Simulation summary

r2SCAN meta-GGA predicts that hexagonal B2K3O12Ta3 (P-62m, hexagonal) (remark: signs depend on the cell's orientation) has a piezoelectric tensor component e11 of -0.36 C/m².